Compound  Space group  Functional  Remark  Result
MnZn8Mg18O27  R-3m, rhombohedral  DFT-r2SCAN  the magnetic order is undecided  net moment 5.00 μB/formula unit
half-Heusler PdTmSb  -  DFT-PBEsol  other calculations of this phase find no net moment  total spin moment 1.57 μB/formula unit
LaMn3Ge2  P63/mmc  DFT-r2SCAN  -  total magnetic moment 3.14 μB/formula unit
Na3O(N3)  R-3m  r2SCANh  -  net moment 0.00 μB per formula unit
rutile SnO2  P42/mnm  DFT-PBE  -  total spin moment per formula unit 0.00 μB
W4V  I4/m, tetragonal  DFT-r2SCAN  -  total magnetic moment 0.00 μB per formula unit
Mo3Y2O12  Pba2, orthorhombic  r2SCAN+U  -  total magnetic moment 0.00 μB/formula unit
CuZn2GaSe4  Pmn21  r2SCANh  -  total magnetic moment 0.00 μB/formula unit